Q: What does r2SCAN give for Zn$_2$Cu$_2$Sr$_3$As$_4$ (P$\bar{3}$m1, #164) (+2.4% biaxial strain parallel to (0001), zero out-of-plane strain)?
A: The density of states within about 0.4 eV of the Fermi level is 0.031 states/eV per atom, the energy relative to the unstrained cell is 12.69 meV/atom and the mean in-plane stress, positive in tension is 3.641 GPa.

Task: estimate the r2SCAN result for ordered Ga$_{0.25}$Al$_{0.75}$As (P$\bar{4}$3m, #215) ((001) biaxial strain, ε = -3%) (remark: without LO-TO splitting).
Answer: top optical phonon 401 cm-1

Task: estimate the r2SCAN result for Mn$_2$CN (P$\bar{4}$m2, #115).
Answer: volume 10.9 Å³/atom

Task: estimate the LDA result for Ni$_4$La$_2$P$_3$ (I$\bar{4}$m2, #119) (remark: doubtful: it includes the strain energy of another functional's geometry).
Answer: energy of formation -0.93 eV/atom